First-principles data

At the DFT-PBEsol level, a (100) slab of orthorhombic IrCoNiSi6 [Imm2] (5.7 Å slab) shows a work function of 4.93 eV.
At the r2SCAN+rVV10 level, a (20-21) slab of NiAs-type ScTe shows a work function of 3.20 eV.
At the DFT-PBE level, a (010) slab of orthorhombic Ru2PAs [Pmc21] (6.5 Å slab) shows a work function of 4.19 eV.
At the DFT (r2SCAN) level, a (110) slab of cubic LaLuMg2 [Fm-3m] shows a work function of 3.57 eV.
According to DFT (LDA), a (010) slab of monoclinic Pd7Se2 [P21/c] (10.7 Å slab) has a work function of 5.10 eV.
According to DFT (r2SCAN), a (210) slab of orthorhombic TaNiB2 [Pnma] (spin polarization neglected) has a work function of 4.69 eV.
According to DFT (r2SCAN), a (201) slab of tetragonal RaAl2Ge2 [P4/nmm] has a work function of 3.02 eV.
At the DFT-PBEsol level, the (11-20) surface of TaNbCN [P3m1] (6.0 Å film) shows a work function of 4.16 eV.
According to PW91, the (11-20) surface of PdAuAl4 [R-3m] (4.2 Å film) has a work function of 4.52 eV.
At the DFT (LDA) level, a sheet of ScGaS3 (two layers, parallel, S over S) (remark: doubtful: the k-mesh, or the interpolation on it, may be too coarse) shows a work function of 4.18 eV.
According to r2SCAN+rVV10, a (111) slab of cubic LaIn3 [Pm-3m] has a work function of 3.71 eV.
At the DFT-PBE level, a slab model of the (100) surface of Pt2GeSi (roughly 7 angstroms thick, using the ordered phase's crystallographic axes, outermost germanium atoms replaced by lead) shows a work function of 4.36 eV.
According to DFT (LDA), a (100) slab of orthorhombic MnPBr [Pca21] (5.8 Å slab) (remark: not the ground state) has a work function of 5.19 eV.
At the DFT-PBE level, a (010) slab of orthorhombic HfZrNbN3 [Imm2] (9.0 Å slab) shows a work function of 2.46 eV.
At the DFT (r2SCAN) level, a (210) slab of B2 YIn shows a work function of 3.41 eV.
At the DFT (r2SCAN) level, the (100) surface of B2 RhGa [Pm-3m] shows a work function of 4.38 eV.
At the DFT (LDA) level, a (001) slab of monoclinic Cr3Se4 [C2/m] (16.8 Å slab) shows a work function of 4.94 eV.
At the PBEsol+SOC level, a (001) film of WMo (about 13 Å thick ({110} on the underlying cubic axes)) shows a work function of 4.78 eV.
According to DFT-PBE, the (101) surface of Sc2Co [I4/mcm] (8.4 Å film) has a work function of 3.41 eV.
At the DFT-PBE level, the (10-10) surface of Th5Sn4 [P63/mcm] shows a work function of 3.86 eV.
According to DFT (LDA), a (100) slab of orthorhombic Fe2AlB2 [Cmmm] (5.8 Å slab) has a work function of 4.83 eV.
At the DFT (r2SCAN) level, a (100) slab of cubic Zr3Tl [Pm-3n] shows a work function of 3.45 eV.
At the DFT (r2SCAN) level, a (110) slab of beta-PdZn [P4/mmm] shows a work function of 4.40 eV.
At the DFT (r2SCAN) level, a (001) slab of tetragonal Ti2Sb [I4/mmm] shows a work function of 3.54 eV.
According to DFT-PBEsol, a (010) slab of monoclinic NaLaAg2Zn2 [Cm] (4.7 Å slab) has a work function of 3.50 eV.
According to DFT-PBE, a (110) slab of L10 PtCd has a work function of 4.39 eV.
According to DFT (r2SCAN), a (001) slab of tetragonal Cs3W2Co4As6 [I4/mmm] has a work function of 1.50 eV.
At the DFT-PBEsol level, a (100) slab of orthorhombic Si5C [Imm2] (7.1 Å slab) shows a work function of 4.94 eV.
At the PBE+D3(BJ) level, a 2D sheet of monoclinic ZrTiSe4 [P2/m] (2L) shows a work function of 5.34 eV.
According to DFT (r2SCAN), a (001) slab of tetragonal Mg2Ga [I4/mmm] has a work function of 3.53 eV.
At the DFT-PBEsol level, As substituting for S (next to 2 Mo and 1 Nb) in a sheet of NbMoS4 (6.25% As) (remark: doubtful) shows a work function of 6.00 eV.
At the r2SCAN+rVV10 level, a (001) slab of B19 TiPt [Pmma] shows a work function of 4.80 eV.